Task: estimate the r2SCAN+SOC result for YPdZn (Cmcm).
Answer: energy of formation -0.8 eV/atom

Q: What does MS-B86bl give for GePbC (#109) (remark: doubtful: it includes the strain energy of another functional's geometry)?
A: The energy of formation is 1.0 eV/atom.